First-principles data

r²SCAN run on Cu6Sn5 with Fe on 5 of 12 Cu sites and Pb on 5 of 10 Sn sites (remark: it fails the test of stability) finished: relative formation volume = -5.39 %, formation enthalpy ΔH_f = 0.1373 eV/atom, energy relative to competing phases = 0.1610 eV/atom
r²SCAN run on AuSn finished: relative formation volume = 2.07 %, formation enthalpy ΔH_f = -37.2 kJ/mol, energy relative to competing phases = -12.4 kJ/mol, Young's modulus = 65.2 GPa, bulk modulus = 85 GPa, shear modulus = 24 GPa
r²SCAN run on AuSn with 3/10 substitution of Au atoms by Co and 1/10 substitution of Sn atoms by Bi finished: relative formation volume = -4.01 %, formation enthalpy ΔH_f = -0.0975 eV/atom, energy relative to competing phases = 0.051 eV/atom
r²SCAN run on AuIn2 finished: relative formation volume = 1.14 %, formation enthalpy ΔH_f = -90.3 kJ/mol, energy relative to competing phases = -57 kJ/mol